Computed values

r2SCAN gives ordered Ta2.5Nb2.5Si3 (Cm) (remark: metallic, and in good metals electrons carry most of the heat) a bulk modulus divided by modulus of rigidity of 1.80, a longitudinal sound velocity of 6.06 km/s, a shear wave velocity of 3.42 km/s, an average acoustic velocity of 3.81 km/s, a T_D of 451 K and a theoretical minimum κ_L of 1.1 W m⁻¹ K⁻¹.
r2SCAN+U, quasi-harmonic to first order predicts that BaMn2O9P2 (C2) has a directionally averaged coefficient of linear thermal expansion α_L at 300 K from r2SCAN+U of 6.0 ×10⁻⁶ K⁻¹, a mean linear thermal expansion coefficient from 300 to 1000 K calculated with r2SCAN+U of 7.2 ×10⁻⁶ K⁻¹, a r2SCAN+U Grüneisen parameter γ at 300 K of 0.49 and an isochoric thermal pressure coefficient γ_V at 300 K from r2SCAN with a Hubbard U correction of 1.02 MPa/K.